{"formula": "Mg2MnCr3S8", "sg": "R-3m, No. 166", "xc": "r²SCAN", "density [g/cc]": 3.22}